Crystal, Space group, System, Method, Electron effective mass m* [mₑ]
YCoZn4, "F-43m, cubic", at 5 gigapascals, PBEsol, 0.84